Simulation summary

Task: estimate the r2SCAN meta-GGA result for ScRhIn2 [I4/mmm].
Answer: energy above the convex hull 44 meV atom⁻¹, cohesive energy (E_coh) 4.20 eV/atom, N(EF) 0.45 per eV per atom, Sommerfeld constant without mass enhancement 4.28 mJ/(mol K²) and calculated density 7.96 g/cm^3

Q: What does r²SCAN+rVV10 give for CaAgBi2 [P4/mmm]?
A: The energy above the convex hull is 106 meV atom⁻¹, the cohesive energy (E_coh) is 3.00 eV/atom, the N(EF) is 0.39 per eV per atom, the Sommerfeld constant without mass enhancement is 3.64 mJ/(mol K²), the calculated density is 8.88 g/cm^3 and the SOC-corrected formation energy is -0.376 eV/atom.

Task: estimate the r2SCAN meta-GGA result for La6NiAl2 [P-62m].
Answer: energy above the convex hull 56 meV atom⁻¹, cohesive energy (E_coh) 4.18 eV/atom, N(EF) 0.89 per eV per atom, Sommerfeld constant without mass enhancement 18.90 mJ/(mol K²) and calculated density 5.94 g/cm^3

Task: estimate the r2SCAN meta-GGA result for La4Ni3C5 [C2/m].
Answer: energy above the convex hull 0.0 meV atom⁻¹, cohesive energy (E_coh) 5.97 eV/atom, N(EF) 0.48 per eV per atom, Sommerfeld constant without mass enhancement 13.6 mJ/(mol K²) and calculated density 6.51 g/cm^3

Q: What does r2SCAN meta-GGA give for Ni12Ga3As [P4/mmm]?
A: The energy above the convex hull is 10 meV atom⁻¹, the cohesive energy (E_coh) is 4.45 eV/atom, the N(EF) is 0.48 per eV per atom, the Sommerfeld constant without mass enhancement is 18.2 mJ/(mol K²) and the calculated density is 9.25 g/cm^3.

Task: estimate the r2SCAN meta-GGA result for Ti3Rh4Au [P4/mmm].
Answer: energy above the convex hull 59 meV atom⁻¹, cohesive energy (E_coh) 5.62 eV/atom, N(EF) 0.51 per eV per atom, Sommerfeld constant without mass enhancement 9.52 mJ/(mol K²), calculated density 10.47 g/cm^3 and SOC-corrected formation energy -0.719 eV/atom

Task: estimate the r²SCAN+U result for Eu4NiRe2O12 [R3m].
Answer: energy above the convex hull 121 meV atom⁻¹, N(EF) 0.64 per eV per atom, Sommerfeld constant without mass enhancement 28.5 mJ/(mol K²), calculated density 8.65 g/cm^3 and SOC-corrected formation energy -2.509 eV/atom

Q: What does r2SCAN meta-GGA give for PrPtSn [Pnma] (remark: 4f levels left out)?
A: The energy above the convex hull is 0.0 meV atom⁻¹, the N(EF) is 0.52 per eV per atom, the Sommerfeld constant without mass enhancement is 3.69 mJ/(mol K²), the calculated density is 10.68 g/cm^3 and the SOC-corrected formation energy is -1.105 eV/atom.